Simulation summary

1. NiAs-type BaO (P63/mmc), +2% biaxial strain in the (10-10) plane, other dimensions held: rigid-ion Morse (force field) lowest q = 0 optical phonon frequency ν<sub>opt</sub> (minus sign if imaginary) 77.65 cm⁻¹